* LaZnAl in Imm2: PBEsol volume of the conventional unit cell 265.9 Å³, number of atoms in the cell 12
* dititanium carbide (Ti2C) in Fd-3m: PBEsol conventional cell volume (48 atoms) 624.6 Å³, volume per atom 13.01 Å³
* Ge2BiSb3Se8 in C222: MACE-MPA-0 (machine-learned potential) volume of the unit cell (28 atoms) 757.6 Å³, volume per atom 27.06 Å³
* TiP2S6 in R3: r2SCAN+D3(BJ)-ATM volume of the conventional unit cell (hexagonal axes, 27 atoms) 599.1 Å³, volume per atom 22.19 Å³
* Mg2AlB6 in P6/mmm: r2SCAN volume of the unit cell 81.99 Å³, number of formula units Z 1, volume per atom 9.110 Å³
* C10H2F4O2S in P-1: rVV10 conventional cell volume (38 atoms) 438.3 Å³
* Sn2PbSeTe2 in P3m1: PET-OMat-S (machine-learned potential) unit-cell volume (Z = 1) 193.0 Å³, volume per atom 32.16 Å³
* Pm2Nb3O10 in I4/mmm: r2SCAN unit cell volume (30 atoms) 371.4 Å³